Calculated properties

## Li2Tl2GeTe4 (C222)
r2SCAN+rVV10 results
volumetric mass density: 5.85 g/cc
signed distance to the hull of all other phases (positive above): 64 meV per atom
cohesive energy: 2.94 eV/atom

## layered perovskite Rb2MgF4
r2SCAN results
one-dimensional rms displacement of Rb atoms at 298 K: 0.111 Å
one-dimensional rms displacement of Mg atoms at 298 K: 0.088 Å
one-dimensional rms displacement of F atoms at 298 K: 0.111 Å

## Sr3AlP3 (Cmce)
r2SCAN+rVV10 results
mean onsite force constant of the strontium atoms: 73 N/m
mean onsite force constant of the aluminum atoms: 169 N/m
mean onsite force constant of the phosphorus atoms: 106 N/m

## Nb2WAl3 (R-3m)
SevenNet-l3i5 (machine-learned potential) results
lowest zone-centre optic mode frequency (negative when imaginary): 85.89 1/cm

## cubic Sc6Cu7Zn16 (Fm-3m)
r2SCAN results
per-atom electron population of the occupied Sc(3d) states: 2.1
mean energy of the filled scandium 3d states measured from the Fermi level: -1.58 eV
per-atom electron population of the occupied Cu(3d) states: 9.8
mean energy of the filled copper 3d states measured from the Fermi level: -3.37 eV
per-atom electron population of the occupied Zn(3d) states: 10
mean energy of the filled zinc 3d states measured from the Fermi level: -7.53 eV

## triclinic Li2InAlS2Se2 (P1)
rev-vdW-DF2 results
formation energy from the elements: -1.12 eV/atom

## CaZrPt2Sn (I-4m2)
r2SCAN+SOC results
calculated band-gap energy: 0.00 eV

## CuGeAsS (R3m)
r2SCAN+rVV10 results
volumetric mass density: 5.10 g/cc
signed distance to the hull of all other phases (positive above): -18 meV per atom
cohesive energy: 3.84 eV/atom